ZrRu2Sn (Fm-3m) was studied in r2SCAN+SOC, where its cell volume V (Z = 4) equals 266.4 Å³ and its volume per atom equals 16.65 Å³. CdSnS2 (P-6m2, No. 187) was studied in r2SCAN+rVV10, where its unit cell volume equals 246.9 Å³, its number of atoms in the cell equals 8 and its volume per atom equals 30.87 Å³. Within r2SCAN+rVV10, Rb3Na2US6 (C2/m, No. 12) is found to have a cell volume of 660.5 Å³, a number of formula units Z of 2 and a volume per atom of 27.52 Å³. Pb2HfTiO6 (I4mm) was studied in PBEsol, where its unit cell volume equals 262.6 Å³, its number of atoms in the cell equals 20 and its volume per atom equals 13.13 Å³. Within PET-OMat-S (machine-learned potential), CuPt-ordered In2PAs is found to have a unit cell volume (hexagonal axes, 12 atoms) of 336.3 Å³. Within r²SCAN, Nb2Ru5GaSi2 (P4/mbm, No. 127) is found to have a conventional cell volume of 286.4 Å³, a number of atoms in the cell of 20 and a volume per atom of 14.32 Å³. Within PBEsol+D3(BJ), In2Ga2PAs3 (Pmm2) is found to have a unit cell volume (8 atoms) of 191.5 Å³. SrAuSi3 (I4mm, No. 107) was studied in PBE+D4, where its volume of the conventional unit cell equals 189.6 Å³ and its number of atoms in the cell equals 10.